With HSE06 hybrid DFT, we obtain for scheelite-type zirconium germanate a cell volume (Z = 4) of 249.5 Å³ and a volume per atom of 10.40 Å³.
Calculations on Cu$_{2}$TlAlOSe$_{3}$ (P1) with HSE06 hybrid DFT yield a cell volume of 164.3 Å³ and a number of formula units Z of 1.
Calculations on TiVO3 (R-3) with r2SCAN meta-GGA yield a cell volume (hexagonal axes, Z = 6) of 308.4 Å³.
With DFT (PBE), we obtain for SrBaTi$_{2}$O$_{6}$ (P4/mmm) a cell volume of 126.7 Å³, a number of atoms in the cell of 10 and a volume per atom of 12.67 Å³.
Calculations on Cu2AgInP2O8 (C2/m) with r2SCAN meta-GGA yield a cell volume (28 atoms) of 342.9 Å³.
With PET-MAD-S 1.6 (machine-learned potential), we obtain for Ba$_{3}$NaMg$_{4}$ (P4/mmm) a cell volume (Z = 1) of 309.3 Å³.
Calculations on Zr$_{3}$Pt$_{4}$Ge$_{4}$ (Immm) with DFT (PBEsol) yield a cell volume (22 atoms) of 371.1 Å³ and a volume per atom of 16.87 Å³.
With PET-MAD-S 1.6+D3(BJ) (machine-learned potential), we obtain for SnSiO4 (P-421m) a cell volume of 117.0 Å³, a number of atoms in the cell of 12 and a volume per atom of 9.750 Å³.
With DFT (PBEsol), we obtain for HgZn2CdSSe3 (Cm) a cell volume of 389.4 Å³ and a number of formula units Z of 2.
Calculations on Ba$_{2}$MgCu$_{2}$ (R$\bar{3}$m) with r2SCAN meta-GGA yield a cell volume (hexagonal axes, 15 atoms) of 516.1 Å³ and a volume per atom of 34.41 Å³.
With LC-ωPBE, we obtain for Cs$_{3}$RbAg$_{2}$Bi$_{2}$ (Pm) a cell volume of 339.0 Å³, a number of formula units Z of 1 and a volume per atom of 42.37 Å³.
With SevenNet-l3i5 (machine-learned potential), we obtain for V$_{2}$Ni$_{2}$Au (P4/mbm) a cell volume of 134.5 Å³ and a number of atoms in the cell of 10.
With DFT (PBEsol), we obtain for CuTlAl (Fmmm) a cell volume (Z = 8) of 457.4 Å³.
With MACE-MPA-0+D3(BJ) (machine-learned potential), we obtain for BaSrOTe (P4/mmm) a cell volume of 123.6 Å³, a number of atoms in the cell of 4 and a volume per atom of 30.91 Å³.
With PET-OMAD-S (machine-learned potential), we obtain for BAlP2 (P3m1) a cell volume of 62.90 Å³ and a number of atoms in the cell of 4.
Calculations on HfPt2O6 (P-31m) with BLYP yield a cell volume of 108.4 Å³ and a number of formula units Z of 1.
With PET-OMat-S (machine-learned potential), we obtain for Mg$_{4}$SSe$_{2}$Te (Aem2) a cell volume of 883.3 Å³ and a number of atoms in the cell of 32.
With r2SCAN+rVV10, we obtain for CrO(OH) (Pmn21) a cell volume (Z = 2) of 61.76 Å³.
Calculations on SnGe$_{2}$O$_{3}$ (P2$_{1}$/m) with rev-vdW-DF2 yield a cell volume of 189.1 Å³ and a number of formula units Z of 2.
With PET-OMat-S (machine-learned potential), we obtain for Ca$_{2}$Cu$_{3}$AlGe$_{4}$ (P$\bar{4}$m2) a cell volume of 180.8 Å³ and a number of formula units Z of 1.
With r2SCAN+U+rVV10, we obtain for Cs2InTiI6 (C2/m) a cell volume (Z = 2) of 873.6 Å³.
Calculations on vacancy-ordered double perovskite rubidium hexaiodoplatinate with PET-MAD-S 1.6 (machine-learned potential) yield a cell volume of 1457 Å³ and a number of formula units Z of 4.
Calculations on Ni$_{7}$(PO$_{4}$)$_{6}$ (P$\bar{1}$) with r2SCAN+U+rVV10 yield a cell volume of 388.1 Å³, a number of atoms in the cell of 37 and a volume per atom of 10.49 Å³.
With HSE06 hybrid DFT, we obtain for LiAg$_{15}$Ga$_{16}$Se$_{24}$S$_{8}$ (P1) a cell volume (64 atoms) of 1544 Å³ and a volume per atom of 24.13 Å³.
Calculations on Mg$_{2}$Zn$_{3}$S$_{4}$Se (R3m) with r2SCAN meta-GGA yield a cell volume (hexagonal axes, 30 atoms) of 642.9 Å³ and a volume per atom of 21.43 Å³.
With r2SCAN+SOC, we obtain for Ca2PdIn (P4/mmm) a cell volume (Z = 1) of 98.99 Å³.
Calculations on MnPtF6 (R-3) with DFT (PBEsol) yield a cell volume (hexagonal axes) of 332.3 Å³, a number of formula units Z of 3 and a volume per atom of 13.84 Å³.
With r2SCAN meta-GGA, we obtain for CsPbSb (P6$_{3}$mc) a cell volume of 263.2 Å³ and a number of formula units Z of 2.
Calculations on Ta$_{3}$VO$_{10}$ (Pm) with PET-OMat-S (machine-learned potential) yield a cell volume of 192.6 Å³ and a number of formula units Z of 1.
Calculations on Ba$_{2}$LaRhO$_{6}$ (Fm$\bar{3}$m) with DFT (PBEsol) yield a cell volume of 612.3 Å³, a number of atoms in the cell of 40 and a volume per atom of 15.31 Å³.
With DFT (PBE), we obtain for NaLi2Sb (Fm-3m) a cell volume (Z = 4) of 319.7 Å³.
Calculations on AgSnZnMnSe$_{4}$ (C2) with DFT (PBEsol) yield a cell volume (Z = 2) of 409.3 Å³.